r2SCAN+rVV10 gives CeAg3Br2Cl6 in C2/m a Re ε_r at 633 nm wavelength of 2.8 and a dielectric loss factor ε″ at 633 nm wavelength of 1.9.
r2SCAN shifted to the HSE06 gap + SOC predicts that LaOI in P4/nmm has a n_o(589 nm) of 2.19 and a refractive index along the c axis at 589 nm of 2.10.
DFT-r2SCAN predicts that LiLa2AuO2Se2 in P-4m2 (+0.8% biaxial strain in the (001) plane) has a lowest zone-center optical phonon frequency (negative if imaginary) of 17.82 cm^-1, a relative permittivity ε_r (electronic contribution, averaged over directions) of 6.846 and a static refractive index n(0) averaged over directions of 2.616.
r2SCAN+rVV10 gives the cesium silver lead bromide CsAgPb2Br6 in R3 a zz component of the Cs electric-field-gradient tensor in its principal axis system of 6.44 ×10²¹ V/m², a quadrupole asymmetry parameter for cesium of 0.00, an abs(C_Q) for Cs of 0.534 MHz, a highest ν_NQR(Cs) of 0.114 MHz, a zz component of the Ag electric-field-gradient tensor in its principal axis system of -0.34 ×10²¹ V/m² and a quadrupole asymmetry parameter for silver of 0.05.
OFR2 gives the magnesium lanthanum oxide MgLa3O in Pm-3m (+2% uniaxial strain along [001]) a near-Fermi-level density of states (DOS, window half-width ≈ 0.2 eV) of 0.796 states/eV per atom.
r2SCAN+rVV10 gives the (101) surface plane of Sr-Bi compound Sr2Bi in I4/mmm (top layer a half layer of Sr, then Sr and Bi) a surface formation energy of 0.60 J/m².
r2SCAN+rVV10 predicts that Nb3Se2S4 in P3m1 has a ⟨V_Bader⟩(Nb) of 13.0 Å3, a ⟨V_Bader⟩(Se) of 27.0 Å3 and a ⟨V_Bader⟩(S) of 24.6 Å3.
MACE-MPA-0 (machine-learned potential) gives Pb5Mg2S5Se2 in R3m an incompressibility of 52 GPa.
DFT-r2SCAN predicts that the lead aluminum iridium oxide PbAlIrO6 in P-31c has a plasma energy of 0.48 eV, a root mean square (RMS) electron velocity on the Fermi surface of 1.25 ×10⁵ m/s, a product of resistivity and mean free path of 293 ×10⁻¹⁶ Ω m², a lowest free-carrier plasma energy of 0.28 eV, an ω_p,max of 0.56 eV and a figure of merit ρλ along the optimal transport axis of 225 ×10⁻¹⁶ Ω m².
r2SCAN+rVV10 gives C14H12CuN6NiO2 in C2/c a mean atomic volume of 10.2 Å³ per atom.
DFT-r2SCAN predicts that SrZnOS in P63mc has an energy above the hull (EAH) of 0.0 meV atom⁻¹, a cohesive energy E_c of 4.32 eV/atom and a density of 4.35 g/cc.
r2SCAN+rVV10 with HSE06 band edges predicts that barium-site cobalt in Ba2OSe in Pmn21 (site 2a at 0 0.07 0) (remark: further charges may be stable) has a (2+/+) CTL below the CBM of 2.83 eV, a (+/0) CTL above the VBM of 0.41 eV, a (+/0) CTL below the CBM of 2.49 eV, a (0/-) CTL above the VBM of 1.76 eV and a (0/-) CTL below the CBM of 1.14 eV.